Crystal & Space group & Theory & Result \\
\hline
Au₄InSc₅ & P4/mmm, tetragonal & DFT (r2SCAN) & V_zz(In) -6.21 ×10²¹ V/m²; (V_xx − V_yy)/V_zz at the In site 0.00; magnitude of C_Q(In) 116 MHz; maximum indium nuclear quadrupole resonance (NQR) frequency 19.3 MHz \\
Ba₃Ge₃Zn₂ & Cmcm, orthorhombic & DFT (r2SCAN) & V_zz(Zn) -2.89 ×10²¹ V/m²; (V_xx − V_yy)/V_zz at the Zn site 0.25; magnitude of C_Q(Zn) 8.52 MHz; maximum zinc nuclear quadrupole resonance (NQR) frequency 2.53 MHz \\
B₂Ir₅Sc₂Ti & P4/mbm, tetragonal & DFT (r2SCAN) & V_zz(Sc) 0.69 ×10²¹ V/m²; (V_xx − V_yy)/V_zz at the Sc site 0.78; magnitude of C_Q(Sc) 3.68 MHz; maximum scandium nuclear quadrupole resonance (NQR) frequency 0.738 MHz; V_zz(Ti) -0.88 ×10²¹ V/m²; (V_xx − V_yy)/V_zz at the Ti site 0.00 \\
As₅GeLa₈ & I4̄, tetragonal & r2SCAN+rVV10 & V_zz(Ge) 2.70 ×10²¹ V/m²; (V_xx − V_yy)/V_zz at the Ge site 0.00; magnitude of C_Q(Ge) 12.8 MHz; maximum germanium nuclear quadrupole resonance (NQR) frequency 2.14 MHz \\
LaPdAuIn & R3m & DFT (r2SCAN) & V_zz(La) -5.40 ×10²¹ V/m²; (V_xx − V_yy)/V_zz at the La site 0.00; magnitude of C_Q(La) 26.9 MHz; maximum lanthanum nuclear quadrupole resonance (NQR) frequency 5.77 MHz; V_zz(Pd) 12.3 ×10²¹ V/m²; (V_xx − V_yy)/V_zz at the Pd site 0.00 \\
NH4TcO4 & I41/a & r2SCAN+rVV10 & V_zz(N) -0.22 ×10²¹ V/m²; (V_xx − V_yy)/V_zz at the N site 0.00; magnitude of C_Q(N) 0.111 MHz; maximum nitrogen nuclear quadrupole resonance (NQR) frequency 0.083 MHz; V_zz(H) 3.01 ×10²¹ V/m²; (V_xx − V_yy)/V_zz at the H site 0.02 \\
Cl₈Fe₂Pd & C2/m, monoclinic & r2SCAN+U+rVV10 & V_zz(Fe) 7.75 ×10²¹ V/m²; (V_xx − V_yy)/V_zz at the Fe site 0.70 \\
F₆HfInRb & P3̄1c, trigonal & DFT (r2SCAN) & V_zz(Rb) 1.21 ×10²¹ V/m²; (V_xx − V_yy)/V_zz at the Rb site 0.00; magnitude of C_Q(Rb) 3.92 MHz; maximum rubidium nuclear quadrupole resonance (NQR) frequency 1.96 MHz; V_zz(In) 3.49 ×10²¹ V/m²; (V_xx − V_yy)/V_zz at the In site 0.00 \\
AgGa(IO3)4 & P-1 & r2SCAN+rVV10 & V_zz(Ag) 4.99 ×10²¹ V/m²; (V_xx − V_yy)/V_zz at the Ag site 0.81; V_zz(Ga) -2.72 ×10²¹ V/m²; (V_xx − V_yy)/V_zz at the Ga site 0.54; magnitude of C_Q(Ga) 11.2 MHz; maximum gallium nuclear quadrupole resonance (NQR) frequency 5.89 MHz \\
BaScBi & I4/mmm & r2SCAN+rVV10 & V_zz(Ba) 0.18 ×10²¹ V/m²; (V_xx − V_yy)/V_zz at the Ba site 0.00; magnitude of C_Q(Ba) 1.04 MHz; maximum barium nuclear quadrupole resonance (NQR) frequency 0.521 MHz; V_zz(Sc) 2.93 ×10²¹ V/m²; (V_xx − V_yy)/V_zz at the Sc site 0.69 \\
Ag₃InMg₂ & Cmmm, orthorhombic & DFT (r2SCAN) & V_zz(In) -2.85 ×10²¹ V/m²; (V_xx − V_yy)/V_zz at the In site 0.72; magnitude of C_Q(In) 53.3 MHz; maximum indium nuclear quadrupole resonance (NQR) frequency 8.49 MHz \\
La2Ni5Si3 & Ibam & DFT (r2SCAN) & V_zz(La) -4.27 ×10²¹ V/m²; (V_xx − V_yy)/V_zz at the La site 0.15; magnitude of C_Q(La) 21.2 MHz; maximum lanthanum nuclear quadrupole resonance (NQR) frequency 4.54 MHz \\